compound, space group, theory, result
orthorhombic SrIrAs₂ (strontium iridium arsenide), Cmcm, r2SCAN meta-GGA, volume of the conventional unit cell (Z = 4) 342.7 Å³
zinc-blende gallium arsenide, F4̄3m, r2SCAN meta-GGA, volume of the conventional unit cell (8 atoms) 183.2 Å³
L12 VIr₃, -, OFR2, unit cell volume (Z = 1) 54.96 Å³
tetragonal ReAlSn intermetallic, I4mm, SevenNet-0 (machine-learned potential), cell volume (Z = 2) 99.69 Å³; volume per atom 16.62 Å³
orthorhombic Cd₂Sn₄Se₅S, Cmmm, r2SCAN+rVV10, cell volume V 609.1 Å³; number of atoms in the cell 24; volume per atom 25.38 Å³
Hf5Rh2B12, R-3m, r2SCAN meta-GGA, unit cell volume (hexagonal axes) 567.7 Å³; number of atoms in the cell 57
SrNi2Si, R-3m, DFT (PBEsol), "unit cell volume (hexagonal axes, Z = 3) 215.0 Å³"
SrCu2P2, I4/mmm, r2SCAN meta-GGA, unit cell volume (Z = 2) 166.8 Å³; volume per atom 16.68 Å³
rhombohedral Zr₃TiN₄ (zirconium titanium nitride), R3̄m, r2SCAN meta-GGA, "conventional cell volume (hexagonal axes, 24 atoms) 274.6 Å³; volume per atom 11.44 Å³"
cubic Fr₂NaLuCl₆ (francium sodium lutetium chloride), Fm3̄m, r2SCAN+rVV10, unit cell volume 1197 Å³; number of atoms in the cell 40
rhombohedral MgYRh₄Sb₂ (magnesium yttrium rhodium antimonide), R3̄m, DFT (PBEsol), "unit cell volume (hexagonal axes, 24 atoms) 408.5 Å³"
zinc-blende beryllium sulfide, F4̄3m, PET-OMAD-S (machine-learned potential), unit cell volume 113.3 Å³; number of formula units Z 4
orthorhombic ZnGeN₂ (zinc germanium nitride), Ima2, r2SCAN meta-GGA, conventional cell volume 215.5 Å³; number of atoms in the cell 16
rhombohedral Pd₃C (palladium carbide), R3̄c, r2SCAN meta-GGA, "cell volume (hexagonal axes, Z = 6) 315.8 Å³"
monoclinic H₈Zn₃P₂O₁₂, P2₁/c, HSE06 hybrid DFT, volume of the conventional unit cell 458.2 Å³; number of atoms in the cell 50
monoclinic Pb₂Lu₂Bi₄O₁₁ (lead lutetium bismuth oxide), Cm, r2SCAN+U, cell volume V (38 atoms) 629.3 Å³; volume per atom 16.56 Å³